| crystal | space group | functional | remark | result |
|---|---|---|---|---|
| GeSi2 | #141 | GFN1-xTB (tight binding) | - | unit cell volume 273.7 Å³; number of atoms in the cell 12 |
| beta-manganese selenide | - | DFT-HSE06 | - | volume of the unit cell 206.1 Å³; number of atoms in the cell 8 |
| CdGePBi | #24 | DFT-r2SCAN | - | volume of the conventional unit cell (16 atoms) 446.7 Å³; volume per atom 27.92 Å³ |
| SnPbSeTe | #123 | DFT-PBEsol | - | cell volume V (4 atoms) 120.2 Å³ |
| SnIn2CdO6 | #146 | DFT-PBEsol | - | unit cell volume (hexagonal axes) 385.0 Å³; number of atoms in the cell 30 |
| NiV2Si2 | #71 | r2SCAN+rVV10 | - | unit cell volume 124.0 Å³; number of formula units Z 2; volume per atom 12.40 Å³ |
| CrAgP2Se6 | #15 | r2SCAN+rVV10 | - | conventional cell volume (Z = 4) 932.0 Å³ |
| RhEu3 | #62 | DFT-r2SCAN | - | unit cell volume (Z = 4) 493.4 Å³ |
| PbBaI | #166 | SevenNet-l3i5+D3(BJ) (machine-learned potential) | - | unit cell volume (hexagonal axes, Z = 6) 793.3 Å³ |
| Ta5TiFe2 | P-4m2 | MACE-MPA-0 (machine-learned potential) | - | volume of the conventional unit cell 127.6 Å³; number of formula units Z 1 |
| ordered AlSb0.5As0.5 | #115 | DFT (LDA) | - | unit cell volume (4 atoms) 101.1 Å³; volume per atom 25.28 Å³ |
| Zn5HgTe6 | #8 | PET-MAD-S 1.6+D3(BJ) (machine-learned potential) | - | unit cell volume 695.7 Å³; number of formula units Z 2; volume per atom 28.99 Å³ |
| Ca2Zn2AsPH2 | Cm | DFT-r2SCAN | - | conventional cell volume 552.1 Å³; number of atoms in the cell 32; volume per atom 17.25 Å³ |
| Al6IrRu2Li3 | #164 | DFT-r2SCAN | - | volume of the unit cell (Z = 1) 161.5 Å³; volume per atom 13.46 Å³ |
| CuCs5SbAs | #160 | DFT-r2SCAN | - | unit cell volume (hexagonal axes, Z = 3) 1006 Å³ |
| Ge2Si | I-4m2 | DFT-PBEsol | - | volume of the conventional unit cell (Z = 4) 260.8 Å³ |
| Ti5Si2O | Pnma | DFT-r2SCAN | - | volume of the conventional unit cell (Z = 4) 447.4 Å³ |
| AlVC2 | #156 | DFT-PBEsol | - | cell volume 42.80 Å³; number of formula units Z 1 |
| D022 titanium trialuminide | - | DFT-PBE | - | unit cell volume (8 atoms) 127.4 Å³ |
| MoTaS4 | #6 | PBE+D3(BJ) | - | unit cell volume (Z = 1) 106.6 Å³; volume per atom 17.77 Å³ |
| Sc2CICl | P3m1 | r2SCAN+rVV10 | - | volume of the unit cell 102.8 Å³; number of formula units Z 1 |
| Al3Rh2Mn | #123 | DFT-r2SCAN | - | cell volume V (Z = 1) 80.13 Å³; volume per atom 13.36 Å³ |
| WZr2N4 | #194 | DFT-r2SCAN | - | volume of the conventional unit cell (14 atoms) 173.0 Å³; volume per atom 12.36 Å³ |
| tungsten triselenide | #129 | AM05 | doubtful: it relaxed to a cell whose proportions differ from the given one's by over 8% | volume of the conventional unit cell (Z = 2) 263.9 Å³; volume per atom 32.99 Å³ |
| ordered Ga0.5Al0.5P0.25Sb0.75 | #25 | r2SCAN+D3(BJ)-ATM | - | cell volume 211.3 Å³; number of atoms in the cell 8 |
| GeSiN2O | #9 | DFT-r2SCAN | - | unit-cell volume (Z = 4) 256.1 Å³; volume per atom 12.81 Å³ |
| Si2GeC | #8 | DFT-PBEsol | - | volume of the conventional unit cell (Z = 4) 240.8 Å³ |
| NiCuF4 | #65 | r2SCAN+U | - | unit cell volume 137.6 Å³; number of formula units Z 2 |
| NaScSSe | #160 | PET-MAD-S 1.6 (machine-learned potential) | - | unit cell volume (hexagonal axes) 288.2 Å³; number of formula units Z 3 |
| wurtzite indium antimonide | - | LAK | - | conventional cell volume (4 atoms) 150.7 Å³; volume per atom 37.68 Å³ |
| Al2LiSc2 | #127 | DFT-HSE06 | - | conventional cell volume (Z = 2) 202.2 Å³ |
| Pa3Ce3LiS8 | #166 | DFT-r2SCAN | - | unit cell volume (hexagonal axes, 45 atoms) 1071 Å³ |